DFT results

InAuI₂ (space group C2/m), +1% axial strain in the [100] direction by r2SCAN -> longest distance from Au to its first shell of neighbours 2.937 Å